Sc2TeO6 (P321) by evGW0 from r2SCAN -> least direct gap by evGW0 6.27 eV
AsF5 (P63/mmc) by evGW0 from r2SCAN -> least direct gap by evGW0 11.42 eV